1. monoclinic PbBiHfO₄Cl (P2₁/c): r2SCAN+rVV10 magnetic moment 0.00 μB per formula unit
2. cubic Ac₂ZnGeO₆ (Fm3̄m): r2SCAN M_tot 0.00 μB per formula unit
3. cubic V₃Ni₂N (P4₁32): r2SCAN total magnetic moment per formula unit 0.00 μB
4. rhombohedral Rb₃YCl₆ (R3̄): r2SCAN0 M_tot 0.00 μB per formula unit
5. monoclinic RbTl₄F₅ (C2): PBE0 total spin moment per formula unit 0.00 μB
6. tetragonal Mn₄Fe₂PtNi₃ (P4mm): LDA (remark: another spin order may be lower) total spin moment 13.02 μB/formula unit
7. monoclinic MgPtS₂ (C2/m): r2SCAN+rVV10 net magnetic moment 0.00 μB per formula unit
8. Li24AuNb7O32 (R3m): r2SCAN magnetic moment 0.00 μB per formula unit
9. hexagonal LiFe₃Ni₃SiP₃ (P6̄m2): r2SCAN magnetic moment 0.00 μB/formula unit
10. trigonal Sc₂NbC₂N (P3̄m1): r2SCAN total spin moment 0.00 μB per formula unit
11. FeCr2Se4 (C2/m): mBEEF (remark: other calculations of this phase find no net moment) magnetic moment 8.00 μB per formula unit
12. orthorhombic Y₂MnRh₂ (Immm): MS2 (remark: another spin order may be lower) net magnetic moment 4.39 μB per formula unit
13. orthorhombic CdHfO₃ (Pnma): r2SCAN net magnetic moment per f.u. 0.00 μB
14. orthorhombic CaZn₂ (Imma): r2SCAN magnetic moment 0.00 μB per formula unit
15. rhombohedral Sr₃CoO₅ (R3m): r2SCAN+U total magnetic moment 0.00 μB per formula unit
16. orthorhombic In₂₄V₇AsO₅₆ (Fmm2): r2SCAN net moment per formula unit 0.00 μB
17. orthorhombic TaSi₂ (Cmcm): r2SCAN net moment per formula unit 0.00 μB
18. monoclinic MgCl₂·2H₂O (C2/m): r2SCAN+rVV10 total spin moment 0.00 μB per formula unit
19. tetragonal LaAgIn₅ (P4/mmm): PBEsol M_tot 0.00 μB per formula unit
20. cubic MgS (F4̄3m): HSEsol magnetic moment per formula unit 0.00 μB
21. orthorhombic SrTi₃O₇ (Cmce): r2SCAN magnetic moment 0.00 μB per formula unit
22. cubic Ru₂FeAl (Fm3̄m): r2SCAN net magnetic moment 0.00 μB/formula unit
23. orthorhombic MnFePtCo₅ (Pmmm): r2SCAN (remark: another spin order may be lower) magnetic moment per formula unit 15.60 μB
24. orthorhombic Co₄Al₃Ge (Pmmm): r2SCAN magnetic moment 0.00 μB/formula unit